Simulation summary

PBEsol+DMFT run on CoFeSi (Pnma, #62), biaxial ε∥ = -1.2%, (010) plane finished: largest lasting moment of a d shell in the paramagnet = 0.617 μB, largest instantaneous moment of a d shell = 1.791 μB, mass enhancement of the quasiparticles = 1.642
PBEsol+DMFT run on Co5PdAl6 (Cmmm) finished: largest lasting moment of a d shell in the paramagnet = 0.277 μB, largest instantaneous moment of a d shell = 1.343 μB, mass enhancement of the quasiparticles = 1.519
PBEsol+DMFT run on InTi₂N MAX phase, biaxial ε∥ = +1.5%, (0001) plane finished: largest lasting moment of a d shell in the paramagnet = 0.119 μB, largest instantaneous moment of a d shell = 1.565 μB, mass enhancement of the quasiparticles = 1.215
PBEsol+DMFT run on Fe₂C (I4/mcm, #140), pressurized to 12 GPa finished: largest lasting moment of a d shell in the paramagnet = 0.682 μB, largest instantaneous moment of a d shell = 1.870 μB, mass enhancement of the quasiparticles = 1.929
PBEsol+DMFT run on HfNbTa2C4 (P2/m) finished: largest lasting moment of a d shell in the paramagnet = 0.045 μB, largest instantaneous moment of a d shell = 1.657 μB, mass enhancement of the quasiparticles = 1.022
PBEsol+DMFT run on Ru5IrNi3 (P31m) finished: largest lasting moment of a d shell in the paramagnet = 0.184 μB, largest instantaneous moment of a d shell = 1.583 μB, mass enhancement of the quasiparticles = 1.413
PBEsol+DMFT run on Ga₆CrLa₂ (Fm-3m, #225) (remark: not the ground state) finished: largest lasting moment of a d shell in the paramagnet = 2.462 μB, largest instantaneous moment of a d shell = 2.998 μB
PBEsol+DMFT run on Ni₃PdTi₂HfAs₄ (Pm, #6) finished: largest lasting moment of a d shell in the paramagnet = 0.096 μB, largest instantaneous moment of a d shell = 1.620 μB, mass enhancement of the quasiparticles = 1.194
PBEsol+DMFT run on Ir5Co3 (Cmmm), Al substituting for Co (next to 4 Co and 8 Ir), 1 in 12 finished: largest lasting moment of a d shell in the paramagnet = 0.795 μB, largest instantaneous moment of a d shell = 1.644 μB
PBEsol+DMFT run on FeVTa₂ (P4/mmm, #123) finished: largest lasting moment of a d shell in the paramagnet = 0.293 μB, largest instantaneous moment of a d shell = 1.829 μB, mass enhancement of the quasiparticles = 1.345
PBEsol+DMFT run on MgMnCu4Zn2 (P4/mmm), -1.5% biaxial strain in the (100) plane finished: largest lasting moment of a d shell in the paramagnet = 3.271 μB, largest instantaneous moment of a d shell = 3.438 μB
PBEsol+DMFT run on V₂Zr₂C₃N (R-3m, #166) finished: largest lasting moment of a d shell in the paramagnet = 0.158 μB, largest instantaneous moment of a d shell = 1.760 μB, mass enhancement of the quasiparticles = 1.227
PBEsol+DMFT run on NbZrSe₄ (I-4m2, #119) finished: largest lasting moment of a d shell in the paramagnet = 0.175 μB, largest instantaneous moment of a d shell = 1.720 μB, mass enhancement of the quasiparticles = 1.102
PBEsol+DMFT run on TiCoY₂O₆ (R-3, #148) finished: largest lasting moment of a d shell in the paramagnet = 2.802 μB, largest instantaneous moment of a d shell = 2.841 μB
PBEsol+DMFT run on PtIrNiNb (Pmmm, #47) finished: largest lasting moment of a d shell in the paramagnet = 0.060 μB, largest instantaneous moment of a d shell = 1.704 μB, mass enhancement of the quasiparticles = 1.186
PBEsol+DMFT run on In₂CuCo₃ (P3m1, #156), pressurized to 4.5 GPa finished: largest lasting moment of a d shell in the paramagnet = 0.944 μB, largest instantaneous moment of a d shell = 1.603 μB, mass enhancement of the quasiparticles = 2.482
PBEsol+DMFT run on CoAgInBi (Pmn21), -2.25% uniaxial strain along [100] finished: largest lasting moment of a d shell in the paramagnet = 0.366 μB, largest instantaneous moment of a d shell = 1.411 μB, mass enhancement of the quasiparticles = 1.567
PBEsol+DMFT run on CdFeRhSc (I-4m2, #119) finished: largest lasting moment of a d shell in the paramagnet = 1.902 μB, largest instantaneous moment of a d shell = 2.305 μB, mass enhancement of the quasiparticles = 3.462
PBEsol+DMFT run on TiAs (P6₃/mmc, #194), +4.5% uniaxial strain parallel to [11-20] finished: largest lasting moment of a d shell in the paramagnet = 0.131 μB, largest instantaneous moment of a d shell = 1.619 μB, mass enhancement of the quasiparticles = 1.211
PBEsol+DMFT run on Al₂IrNb (P4/mmm, #123) finished: largest lasting moment of a d shell in the paramagnet = 0.078 μB, largest instantaneous moment of a d shell = 1.707 μB, mass enhancement of the quasiparticles = 1.073
PBEsol+DMFT run on B2 RuAl (Pm-3m), +4.5% shear strain between [001] and [110] finished: largest lasting moment of a d shell in the paramagnet = 0.141 μB, largest instantaneous moment of a d shell = 1.406 μB, mass enhancement of the quasiparticles = 1.208
PBEsol+DMFT run on ilmenite-type ZnGeO₃, palladium replacing zinc (Pd_Zn), site fraction 1/8 finished: largest lasting moment of a d shell in the paramagnet = 1.678 μB, largest instantaneous moment of a d shell = 1.758 μB
PBEsol+DMFT run on Ag₁₆RuCo (C2/m, #12) finished: largest lasting moment of a d shell in the paramagnet = 1.883 μB, largest instantaneous moment of a d shell = 1.958 μB
PBEsol+DMFT run on SnRh₇ (Fm-3m, #225) finished: largest lasting moment of a d shell in the paramagnet = 0.153 μB, largest instantaneous moment of a d shell = 1.348 μB, mass enhancement of the quasiparticles = 1.217